UO2Cl2 (uranyl dichloride) (Pnma), vacant O site (Va_O), site 4c at 0.3 0.25 0.94 by r2SCAN with HSE06 band edges (remark: further charges may be stable) -> no-phonon line energy for hole trapping by the defect in charge state 0 1.77 eV, E_rel (h⁺ capture at q = 0) 0.61 eV, average vibrational quantum for hole capture by a center of charge 0 60 meV, Huang–Rhys factor (lower bound) for hole capture in the 0 charge state 10.3, classical nonradiative hole-trapping barrier (defect charge 0 before capture) 0.55 eV, peak emission energy Eem for hole capture at charge 0 (if radiative) 1.16 eV
barium gallium aluminum telluride BaGaAlTe4 (P4/nbm), vacant Ga site (Va_Ga) by r2SCAN+rVV10 with HSE06 band edges (remark: further charges may be stable) -> zero-phonon line for electron capture in charge state +2 1.34 eV, E_rel (e⁻ capture at q = +2) 0.45 eV, Eem (radiative e⁻ capture, initial charge +2) 0.89 eV, free-to-bound emission linewidth at 300 K (electron capture in charge state +2) 0.36 eV